1. YHfN2 (space group R-3m): r²SCAN unit cell volume (hexagonal axes) 154.6 Å³, number of formula units Z 3, volume per atom 12.88 Å³
2. Ta3Nb4Co6 (space group R-3m, no. 166): MACE-MPA-0 (machine-learned potential) unit cell volume (hexagonal axes) 561.7 Å³, number of formula units Z 3, volume per atom 14.40 Å³
3. Gd3O4 (space group P21/c): r²SCAN unit cell volume 960.4 Å³, number of formula units Z 8
4. Ti2SnO6 (space group P-31m, no. 162): r²SCAN unit cell volume 96.75 Å³, number of atoms in the cell 9, volume per atom 10.75 Å³
5. SrAl2Se4 (space group P4/nbm): r²SCAN unit cell volume (Z = 2) 378.2 Å³, volume per atom 27.01 Å³
6. ScTiCu2Si2 (space group P2_1/m, no. 11): PBEsol unit cell volume 171.7 Å³, number of atoms in the cell 12
7. Mg4CuGa (space group I422, no. 97): PET-MAD-S 1.6 (machine-learned potential) unit cell volume 227.3 Å³, number of atoms in the cell 12
8. sodium lanthanum oxide (space group R-3m, no. 166): PBE+D3(BJ) unit cell volume (hexagonal axes, 12 atoms) 192.2 Å³
9. Y3CoTe (space group P2_1/m, no. 11): PET-OMat-S (machine-learned potential) unit cell volume 258.9 Å³, number of formula units Z 2, volume per atom 25.89 Å³
10. MoSi2C3 (space group P3m1): PET-OMat-S (machine-learned potential) unit cell volume (6 atoms) 67.43 Å³
11. TiHfAu (space group P4/nmm): HISS+SOC unit cell volume 112.5 Å³, number of atoms in the cell 6
12. YRh3C (space group Pm-3m, no. 221): PET-OMAD-S (machine-learned potential) unit cell volume (Z = 1) 69.88 Å³